First-principles data

r2SCAN with HSE06 band edges run on YBiO3 (R3c), N on O's site (remark: further charges may be stable) finished: unpaired electrons (charge +3) = 2, unpaired electrons (charge +1) = 0.00, unpaired electrons (charge 0) = 1, unpaired electrons (charge -1) = 0.00